First-principles data

## CrTeBr in Pmmn
r2SCAN+rVV10 results
formation energy: -0.71 eV/atom

## BeGeN2 in Pna21
HSE06 results
formation energy: -0.69 eV/atom

## ordered Hg0.25Zn0.75S0.75Te0.25 in P3m1
r²SCAN results
formation energy: -0.64 eV/atom

## HfZr6N7 in I4/mmm
r²SCAN results
formation energy: -1.94 eV/atom

## Cu2CdGeSe3Te in Cm
LAK results
remark: doubtful: it includes the strain energy of another functional's geometry
formation energy: -0.39 eV/atom

## Ta2N in P-3m1
r²SCAN results
formation energy: -0.91 eV/atom
measured: Ta2N (phase not stated): formation enthalpy = -65 kcal/mol (298 K)

## ordered Zr0.2Ti0.8C in R-3m
r²SCAN results
formation energy: -0.94 eV/atom

## WTi2SiC4 in P3m1
RPA@r2SCAN results
formation energy: 0.07 eV/atom

## SrNi2Ga9 in P6/mmm
r²SCAN results
formation energy: -0.30 eV/atom

## CuSn2Sb3 in Cc
r²SCAN results
formation energy: 0.01 eV/atom

## Sn2MoO7 in P21/c
r2SCAN+rVV10 results
formation energy: -1.97 eV/atom

## Ni3GeSi2 in Pmm2
r²SCAN results
formation energy: -0.31 eV/atom

## Al2GeS in I-42d
GGA-PBEsol results
formation energy: -0.40 eV/atom

## Ba2As in I4/mmm
r²SCAN results
formation energy: -1.05 eV/atom

## ordered PtS0.25SeTe0.75 in Pm
BEEF-vdW results
formation energy: -0.32 eV/atom

## YCuSi2 in Cmcm
r2SCAN+rVV10 results
formation energy: -0.64 eV/atom

## A-site-ordered spinel LiFeCr4O8
r2SCAN+U results
formation energy: -2.29 eV/atom

## Ag3TaTe4 in Pm
r²SCAN results
formation energy: -0.04 eV/atom

## tau-MnAl in P4/mmm
r²SCAN results
formation energy: -0.32 eV/atom
measured: MnAl (phase not stated): formation enthalpy = -43.4 kJ/mol, or -0.225 eV/atom

## LaMg2ZnP3 in P63/mmc
r²SCAN results
formation energy: -1.00 eV/atom

## PtRuO4 in P21/c
r²SCAN results
formation energy: -0.93 eV/atom

## CaAgCuCl4 in P21/c
r²SCAN results
formation energy: -1.49 eV/atom

## C16H24N2NiO14S2 in P-1
r2SCAN+rVV10 results
formation energy: -0.51 eV/atom

## Os3Al2Si3 in P-1
r²SCAN results
formation energy: -0.54 eV/atom

## LaPd2Ga3 in P6/mmm
r²SCAN results
formation energy: -0.81 eV/atom

## BaPdSn2 in R-3m
GGA-PBEsol results
formation energy: -0.73 eV/atom

## YMo5 in F-43m
r²SCAN results
formation energy: 0.27 eV/atom

## Na3DyBi2Se6 in C2/m
r2SCAN+rVV10 results
formation energy: -1.24 eV/atom

## La3O4 in R-3m
r²SCAN results
formation energy: -3.49 eV/atom

## BiTeO in I4/mmm
GGA-PBEsol results
formation energy: -0.72 eV/atom

## HfOSe in P213
r²SCAN results
formation energy: -2.61 eV/atom

## Cs2Rb2TiO4 in P-1
r²SCAN results
formation energy: -2.21 eV/atom